Compound, Symmetry, Functional, Remark, Alloy formation enthalpy from the P63/mmc parent compounds PtTe and PtSe [meV per atom]
ordered PtTe0.5Se0.5, No. 187, SCAN, doubtful: it includes the strain energy of another functional's geometry, -3.194